When MgLi2GeS4 [I-4] is calculated with G0W0 from r²SCAN (with r²SCAN's spin-orbit coupling added), the calculated spin-orbit-corrected G0W0 minimum direct gap is 5.11 eV and the smallest vertical gap minus band gap by single-shot GW including spin-orbit effects is 0.12 eV.